We ran r²SCAN+rVV10 on CdH2SBr2 (Cmc21) and found that its average QTAIM charge of Cd is 1.03 e, its average QTAIM charge of H is 0.09 e, its average QTAIM charge of S is -0.06 e and its average QTAIM charge of Br is -0.57 e.
When Ni3Cu (Imm2) is calculated with DFT-r2SCAN, the Ni 3d projected DOS at the Fermi level (states/eV per Ni atom) is 0.90 and the Cu 3d projected DOS at the Fermi level (states/eV per Cu atom) is 0.16.
We ran optPBE-vdW on InGa3BAs5 (R3m) and found that its calculated band-gap energy is 0.00 eV.
When InVTe2O8 (P21/c) is calculated with r²SCAN+rVV10, the self-trapped electron level depth is 1.70 eV and the electron self-trapping energy is 0.72 eV.
When the (110) TmRh3C surface (Pm-3m) (top layer 2 Rh, then TmRhC) is calculated with DFT-r2SCAN, the WF is 4.01 eV.
We ran SevenNet-l3i5+D3(BJ) (machine-learned potential) on AgGa4AlS8 (P-42m) (on the lattice of AgGa4AlSe8) and found that its lowest ω_opt(Γ) (< 0 if imaginary) is 45.55 cm-1.
We ran DFT-r2SCAN on TaMnIrAl (F-43m) and found that its mean on-site interatomic force constant (IFC) for Ta is 293 N/m, its mean on-site interatomic force constant (IFC) for Mn is 207 N/m, its mean on-site interatomic force constant (IFC) for Ir is 281 N/m and its mean on-site interatomic force constant (IFC) for Al is 162 N/m.
We ran r²SCAN+rVV10 shifted to the HSE06 gap on Cs2YAcS4 (P2/m) and found that its refractive index n for 589 nm light polarised normal to (001) is 2.16, its refractive index at 589 nm for light polarized along b is 2.23 and its index of refraction along a at a wavelength of 589 nm is 2.24.